Computed values

When β-ZnMoO₄ is calculated with DFT-HSE06, the unit cell volume (12 atoms) is 131.9 Å³ and the volume per atom is 10.99 Å³. When HfZrO₄ (space group P4̄m2) is calculated with LAK, the unit cell volume is 68.73 Å³ and the number of atoms in the cell is 6.